| Crystal | Symmetry | Case | Theory | Result |
|---|---|---|---|---|
| AgAuIn₂O₄ | P6̄m2 | 600 K | r2SCAN | 3rd-order/2nd-order force ratio in percent for thermal displacements with classical statistics 26; four-phonon percentage of the total scattering rate of heat-carrying phonons 20; coherences' conductivity κC as a percentage of total lattice thermal conductivity 3 |
| Ca₂CrSbO₆ | P2₁/m | 300 K | r2SCAN+U | 3rd-order/2nd-order force ratio in percent for thermal displacements with classical statistics 15; four-phonon percentage of the total scattering rate of heat-carrying phonons 9; coherences' conductivity κC as a percentage of total lattice thermal conductivity 7 |
| Co₂Pt₂O₇ | Fd3̄m | 300 K | r2SCAN+U | 3rd-order/2nd-order force ratio in percent for thermal displacements with classical statistics 12; four-phonon percentage of the total scattering rate of heat-carrying phonons 8; coherences' conductivity κC as a percentage of total lattice thermal conductivity 8 |
| Na₂MnCr₂Se₆ | C2/m | 600 K | r2SCAN | 3rd-order/2nd-order force ratio in percent for thermal displacements with classical statistics 27; four-phonon percentage of the total scattering rate of heat-carrying phonons 18; coherences' conductivity κC as a percentage of total lattice thermal conductivity 18 |
| LiCrS₂ | P3̄m1 | 300 K | r2SCAN | 3rd-order/2nd-order force ratio in percent for thermal displacements with classical statistics 16; four-phonon percentage of the total scattering rate of heat-carrying phonons 15; coherences' conductivity κC as a percentage of total lattice thermal conductivity 2 |
| palladium diarsenide | C2/c | 600 K | r2SCAN | 3rd-order/2nd-order force ratio in percent for thermal displacements with classical statistics 21; four-phonon percentage of the total scattering rate of heat-carrying phonons 18; coherences' conductivity κC as a percentage of total lattice thermal conductivity 1 |
| In3AlN4 | Cm | at 600 K | r2SCAN | 3rd-order/2nd-order force ratio in percent for thermal displacements with classical statistics 23; four-phonon percentage of the total scattering rate of heat-carrying phonons 11; coherences' conductivity κC as a percentage of total lattice thermal conductivity 1 |
| Ba3TeO6 | R-3 | at 600 K | r2SCAN | 3rd-order/2nd-order force ratio in percent for thermal displacements with classical statistics 21; four-phonon percentage of the total scattering rate of heat-carrying phonons 10; coherences' conductivity κC as a percentage of total lattice thermal conductivity 23 |
| CaRuO₄ | Pbcn | 300 K | r2SCAN | 3rd-order/2nd-order force ratio in percent for thermal displacements with classical statistics 16; four-phonon percentage of the total scattering rate of heat-carrying phonons 15; coherences' conductivity κC as a percentage of total lattice thermal conductivity 19 |
| AgCr₂Se₄ | Fd3̄m | 300 K | r2SCAN | 3rd-order/2nd-order force ratio in percent for thermal displacements with classical statistics 20; four-phonon percentage of the total scattering rate of heat-carrying phonons 10; coherences' conductivity κC as a percentage of total lattice thermal conductivity 4 |
| Sn₂GeSi | I4̄2d | 600 K | r2SCAN | 3rd-order/2nd-order force ratio in percent for thermal displacements with classical statistics 22; four-phonon percentage of the total scattering rate of heat-carrying phonons 35; coherences' conductivity κC as a percentage of total lattice thermal conductivity 1 |
| manganese(IV) oxide | P4₂/m | 300 K | r2SCAN+U | 3rd-order/2nd-order force ratio in percent for thermal displacements with classical statistics 13; four-phonon percentage of the total scattering rate of heat-carrying phonons 3; coherences' conductivity κC as a percentage of total lattice thermal conductivity 0.00 |
| Sr2Cr3O8 | P-1 | at 300 K | r2SCAN+U | 3rd-order/2nd-order force ratio in percent for thermal displacements with classical statistics 15; four-phonon percentage of the total scattering rate of heat-carrying phonons 4; coherences' conductivity κC as a percentage of total lattice thermal conductivity 4 |
| magnesium indium telluride | I4̄ | 600 K | r2SCAN+rVV10 | 3rd-order/2nd-order force ratio in percent for thermal displacements with classical statistics 29; four-phonon percentage of the total scattering rate of heat-carrying phonons 19; coherences' conductivity κC as a percentage of total lattice thermal conductivity 5 |
| Mn₂TiS₄ | Cm | 300 K | r2SCAN | 3rd-order/2nd-order force ratio in percent for thermal displacements with classical statistics 20; four-phonon percentage of the total scattering rate of heat-carrying phonons 7; coherences' conductivity κC as a percentage of total lattice thermal conductivity 13 |
| CA6 | P6₃mc | 300 K | r2SCAN | 3rd-order/2nd-order force ratio in percent for thermal displacements with classical statistics 12; four-phonon percentage of the total scattering rate of heat-carrying phonons 10; coherences' conductivity κC as a percentage of total lattice thermal conductivity 41 |
| hexagonal tantalum disilicide | - | 600 K | r2SCAN | 3rd-order/2nd-order force ratio in percent for thermal displacements with classical statistics 18; four-phonon percentage of the total scattering rate of heat-carrying phonons 4; coherences' conductivity κC as a percentage of total lattice thermal conductivity 2 |
| MgCoGe₂O₆ | P1̄ | 600 K | r2SCAN+U | 3rd-order/2nd-order force ratio in percent for thermal displacements with classical statistics 22; four-phonon percentage of the total scattering rate of heat-carrying phonons 7; coherences' conductivity κC as a percentage of total lattice thermal conductivity 12 |
| rock-salt magnesium sulphide | - | 300 K | r2SCAN | 3rd-order/2nd-order force ratio in percent for thermal displacements with classical statistics 19; four-phonon percentage of the total scattering rate of heat-carrying phonons 21; coherences' conductivity κC as a percentage of total lattice thermal conductivity 1 |
| TaVO₄ | P2/c | 600 K | r2SCAN+U | 3rd-order/2nd-order force ratio in percent for thermal displacements with classical statistics 21; four-phonon percentage of the total scattering rate of heat-carrying phonons 7; coherences' conductivity κC as a percentage of total lattice thermal conductivity 11 |
| Ce₄O₄S₃ | Pbam | 600 K | r2SCAN | 3rd-order/2nd-order force ratio in percent for thermal displacements with classical statistics 21; four-phonon percentage of the total scattering rate of heat-carrying phonons 9; coherences' conductivity κC as a percentage of total lattice thermal conductivity 27 |
| Ba₃Zr₂TiO₉ | P3̄m1 | 600 K | r2SCAN | 3rd-order/2nd-order force ratio in percent for thermal displacements with classical statistics 19; four-phonon percentage of the total scattering rate of heat-carrying phonons 19; coherences' conductivity κC as a percentage of total lattice thermal conductivity 34 |
| CuSbAs₂ | I4̄2d | 600 K | r2SCAN+rVV10 | 3rd-order/2nd-order force ratio in percent for thermal displacements with classical statistics 29; four-phonon percentage of the total scattering rate of heat-carrying phonons 19; coherences' conductivity κC as a percentage of total lattice thermal conductivity 5 |
| MnIn₂F₈ | C2/m | 300 K | r2SCAN+U | 3rd-order/2nd-order force ratio in percent for thermal displacements with classical statistics 20; four-phonon percentage of the total scattering rate of heat-carrying phonons 20; coherences' conductivity κC as a percentage of total lattice thermal conductivity 20 |
| SrAg₂P₄O₁₂ | P4/nbm | 300 K | r2SCAN | 3rd-order/2nd-order force ratio in percent for thermal displacements with classical statistics 13; four-phonon percentage of the total scattering rate of heat-carrying phonons 12; coherences' conductivity κC as a percentage of total lattice thermal conductivity 21 |
| Mg₂InSbN₄ | Pmn2₁ | 600 K | r2SCAN | 3rd-order/2nd-order force ratio in percent for thermal displacements with classical statistics 22; four-phonon percentage of the total scattering rate of heat-carrying phonons 8; coherences' conductivity κC as a percentage of total lattice thermal conductivity 1 |
| Ti₃AlC₄ | Pm3̄m | 600 K | r2SCAN | 3rd-order/2nd-order force ratio in percent for thermal displacements with classical statistics 16; four-phonon percentage of the total scattering rate of heat-carrying phonons 10; coherences' conductivity κC as a percentage of total lattice thermal conductivity 4 |
| AgMg(CO3)2 | P-1 | at 600 K | r2SCAN | 3rd-order/2nd-order force ratio in percent for thermal displacements with classical statistics 19; four-phonon percentage of the total scattering rate of heat-carrying phonons 19; coherences' conductivity κC as a percentage of total lattice thermal conductivity 14 |
| monoclinic Nb₆C₅ | - | 600 K | r2SCAN | 3rd-order/2nd-order force ratio in percent for thermal displacements with classical statistics 16; four-phonon percentage of the total scattering rate of heat-carrying phonons 22 |
| Ba2Sc2O5 | Pbam | at 600 K | r2SCAN | 3rd-order/2nd-order force ratio in percent for thermal displacements with classical statistics 22; four-phonon percentage of the total scattering rate of heat-carrying phonons 10; coherences' conductivity κC as a percentage of total lattice thermal conductivity 26 |
| LiMgN | Pnma | at 600 K | r2SCAN | 3rd-order/2nd-order force ratio in percent for thermal displacements with classical statistics 21; four-phonon percentage of the total scattering rate of heat-carrying phonons 16; coherences' conductivity κC as a percentage of total lattice thermal conductivity 21 |
| SnNbMoO₆ | P4₂nm | 300 K | r2SCAN+U | 3rd-order/2nd-order force ratio in percent for thermal displacements with classical statistics 15; four-phonon percentage of the total scattering rate of heat-carrying phonons 4; coherences' conductivity κC as a percentage of total lattice thermal conductivity 3 |